compound, symmetry, system, functional, remark, calculated energy band gap [eV], measured
ScRhW3O12, R-3, start: HSE06, GW (G₀W₀@HSE06), -, 4.8, -
hexagonal BaSrReN3 (barium strontium rhenium nitride), "P6_3/mmc, hexagonal", -, hybrid DFT (HSE06), -, 3.6, -
orthorhombic Pr5CoSb2 (praseodymium cobalt antimonide), "Pnma, orthorhombic", -, r²SCAN+rVV10, 4f levels left out, 0.0, -
triclinic NaPuSiS4, "P-1, triclinic", -, hybrid DFT (HSE06), -, 2.9, -
monoclinic Na3FeO3 (sodium iron oxide), "P2_1/c, monoclinic", -, hybrid DFT (HSE06), -, 3.8, -
triclinic ZnGa2S2TeSe, "P1, triclinic", +0.8% [001] uniaxial strain, SCAN+rVV10, -, 1.9, -
orthorhombic CaInSb (calcium indium antimonide), "Cmcm, orthorhombic", -, r²SCAN+rVV10, -, 0.0, -
tetragonal CsYTe4 (cesium yttrium telluride), "P4/nbm, tetragonal", -, r²SCAN+rVV10, -, 0.3, -
tetragonal Sc6Ru4FeCo intermetallic, "P4/mmm, tetragonal", "uniaxial ε_[100] = +3%, ε_⊥ = 0", PBEsol+SOC, -, 0.0, -
Rb3U2NpTe6, C2/m, -, r²SCAN+rVV10, -, 0.4, -
triclinic C10H28Cl2N2O2S2, "P-1, triclinic", -, r²SCAN+rVV10, -, 5.0, -
triclinic C10H14MnN4O8, "P-1, triclinic", -, hybrid DFT (HSE06), -, 2.6, -
orthorhombic HZnOF, "Pnma, orthorhombic", "[100], [010] shear strain component = +4.5%", DFT (LDA), -, 2.5, "unstrained HZnOF (Pna21): optical gap = 3.25 eV (298 K, indirect transition assumed, UV-Vis Tauc plot)"
tetragonal Ni9Sn intermetallic, "P4/m, tetragonal", -, DFT (r2SCAN), -, 0.0, -
cubic Ca4Ga6O13 (calcium gallium oxide), "I-43m, cubic", -, hybrid DFT (HSE06), -, 4.8, -
Cu2P7, C2/m, -, hybrid DFT (HSE06), -, 1.3, -
tetragonal Ta7Pt intermetallic, "I4/mmm, tetragonal", -0.5% [100] uniaxial strain, LDA (VWN), -, 0.0, -
monoclinic CuMgAlSe3 (copper magnesium aluminum selenide), "Cm, monoclinic", at the lattice parameters of CuCdAlSe3, B3LYP, -, 2.2, -
monoclinic Sr2PdGe2 (strontium palladium germanide), "C2/m, monoclinic", -, DFT (r2SCAN), -, 0.0, -
cubic ordered Ba0.5Sr0.5Ta0.5Nb0.5O3, "F-43m, cubic", -, SCAN+rVV10, -, 0.0, -
monoclinic ordered HfS1.5Se0.5, "Pm, monoclinic", -1.5% biaxial strain parallel to (100), CAM-B3LYP, -, 3.9, -
α-HfNI, -, -, hybrid DFT (HSE06), -, 2.6, -
trigonal BiC2H2TeCl, "P3, trigonal", -, hybrid DFT (HSE06), without spin-orbit coupling, 0.5, -
monoclinic Pb4SnSe5 (lead tin selenide), "C2/m, monoclinic", "(1 0 0) facet, 12.4-Å-thick slab", HSE12, -, 1.4, -